Simulation summary

DFT (r2SCAN) run on barium cobaltate (Cmcm) (remark: other calculations of this phase find no net moment) finished: net magnetic moment = 3.0 μB/formula unit
rev-vdW-DF2 run on hafnium silicon telluride (P4/nmm) finished: net magnetic moment = 0.00 μB/formula unit
r2SCAN+rVV10 run on NaCdBi (Pnma) finished: net magnetic moment = 0.00 μB/formula unit
TM run on FeMo (P4/nmm) (remark: not the ground state) finished: net magnetic moment = 2.27 μB/formula unit
r2SCAN+rVV10 run on cobaltic fluoride (R-3c) (remark: other calculations of this phase find no net moment) finished: net magnetic moment = 4.0 μB/formula unit
DFT (LDA) run on Ag2LaMn (P4/mmm) (remark: another spin order may be lower) finished: net magnetic moment = 4.10 μB/formula unit
r2SCAN+rVV10 run on α-hexacelsian (barium aluminum silicate) finished: net magnetic moment = 0.00 μB/formula unit
DFT (r2SCAN) run on YTaRu3OsSn2 (Pmm2) finished: net magnetic moment = 0.00 μB/formula unit
r2SCAN+rVV10 run on AgO4P (C2/c) finished: net magnetic moment = 0.00 μB/formula unit
DFT (r2SCAN) run on Co7Si4Ti4 (Fd-3m) finished: net magnetic moment = 5.00 μB/formula unit
v2-sregTM run on samarium oxide fluoride (Pnma) (remark: another spin order may be lower) finished: net magnetic moment = 5.00 μB/formula unit
hybrid DFT (HSE06) run on sodium metagermanate (P212121) finished: net magnetic moment = 0.00 μB/formula unit